First-principles data

[DFT (r2SCAN)] AsCdGeP [I212121]: electron mass (along c) = 0.059 m_e, electron mass (along a) = 0.069 m_e, electron mass (along b) = 0.076 m_e
[r²SCAN+rVV10] C18H20Br2N4O6 [P-1]: electron mass (at 8° from c) = 3.2 m_e, electron mass (at 9° from a) = 8.6 m_e, electron mass (at 5° from the normal to the ac plane) = 31 m_e
[DFT (r2SCAN)] Cu2DyGdO4 [P-3m1]: electron mass (in the ab plane) = 0.86 m_e, electron mass (along c) = 1.1 m_e
[r²SCAN+rVV10] Cs2NpO2Cl4 (cesium neptunyl(VI) tetrachloride) [C2/m]: electron mass (along b) = 3.0 m_e
[DFT (r2SCAN)] K5CmO5 [C2/m]: electron mass (at 23° from [101]) = 2.3 m_e, electron mass (along b) = 13 m_e, electron mass (at 6° from [10−1]) = 31 m_e
[DFT (r2SCAN)] Ba3ClO10P3 [Pca21]: electron mass (along a) = 0.48 m_e, electron mass (along c) = 0.51 m_e, electron mass (along b) = 0.53 m_e
[r²SCAN+U] BrCaCrO2 [C2/m]: electron mass (at 4° from [101]) = 2.2 m_e, electron mass (along b) = 4.8 m_e, electron mass (at 10° from [10−1]) = 28 m_e
[r²SCAN+rVV10] C12H13NO3 [P21]: electron mass (along b) = 2.3 m_e, electron mass (along a) = 14 m_e